Calculated properties

Ge5C (space group P21); PBEsol; average volume per atom: 17 Å³/atom